First-principles data

We ran DFT-r2SCAN on CuRhNi2 in Cm, monoclinic and found that its worst-axis resistivity scaling figure of merit ρ_0 × λ is 13.6 ×10⁻¹⁶ Ω m² and its transport spin polarisation is 27 %.
When Mg2PH in R-3m, rhombohedral is calculated with DFT-r2SCAN, the mean Bader basin volume V_Bader of Mg is 6.9 Å3, the mean Bader basin volume V_Bader of P is 46.3 Å3 and the mean Bader basin volume V_Bader of H is 21.1 Å3.